r²SCAN+rVV10 gives Fm-3m NdN(100) on P2/c ScTaO4(110) a W_sep of 1.04 J/m², a shortest interfacial contact distance of 2.02 Å and an interface dipole Δ of -1.21 eV.
DFT-HSE06 predicts that C30H44P2PtS2 (P-1) has a calculated band gap of 3.61 eV.
r²SCAN+rVV10 gives LiPmTe2 (R-3m) an n-type DOS effective mass of 1.0 m_0, a N_C (300 K) of 2.6e+19 cm⁻³, an E_CB2 − E_CB1 of 2.39 eV, an effective mass of holes of 0.52 m_0, a density of states effective mass of holes of 0.98 m_0 and a N_v at 300 K of 2.4e+19 cm⁻³.
r²SCANh, of the electrons alone, at long wavelengths predicts that ZnTa2O6 (P42/mnm) has a Δn of 0.080 and an optical refractive index of 2.189.